With self-consistent phonons (a learned potential corrected by PBEsol, on DFT's structure as the potential relaxed it when warm), we obtain for Cs2NaErCl6 [Fm-3m] a lowest dynamically stable temperature from SCPH with a PBEsol-corrected potential of 0.0 K, a lowest static phonon frequency among modes that double the unit cell at 300 K from SCPH using a potential corrected to PBEsol of 24 cm^-1, a static frequency of the lowest zone-center optical phonon at 300 K (SCPH, PBEsol-corrected potential) of 22 cm^-1, a static frequency of the softest superlattice mode at 300 K from SCPH using an interatomic potential corrected to PBEsol of 21 cm^-1, a vibrational entropy at 300 K (SCPH, PBEsol-corrected ML potential) of 452 J/(mol K) and a vibrational free energy at 300 K (SCPH, PBEsol-corrected ML potential) of -62.8 meV/atom.